Calculated properties

La2Al2I (P63/mmc, No. 194) was studied in r2SCAN+rVV10, where its calculated band gap equals 0.00 eV.
Within PBEsol+DMFT, Ir7Pd2 (P-62m, No. 189) is found to have a calculated band gap of 0.00 eV.
Within DFT (r2SCAN), YTi2Nb (P4/mmm, No. 123) is found to have a calculated band gap of 0.00 eV.
VTe4O12 (P1, No. 1) was studied in DFT (r2SCAN), where its calculated band gap equals 0.97 eV.